Calculated properties

Compound & Symmetry & Theory & Constant-volume heat capacity at 50 K [J/(mol K)] & Constant-volume heat capacity at 100 K [J/(mol K)] & Constant-volume heat capacity at 200 K [J/(mol K)] & Constant-volume heat capacity at 298 K [J/(mol K)] & Constant-volume heat capacity at 600 K [J/(mol K)] & Constant-volume heat capacity at 1000 K [J/(mol K)] \\
\hline
ZnInAlSe4 & I-4 & r2SCAN+rVV10 & 59.5 & 110.6 & 150.5 & 162.4 & 171.5 & 173.6 \\